Computed values

MnGe13Si17P (Pm)
functional: HSE06
calculated E_g^dir: 0.85 eV

Y2FeS5 (P2_1, #4)
functional: r2SCAN+rVV10
V/N: 19.0 Å³/atom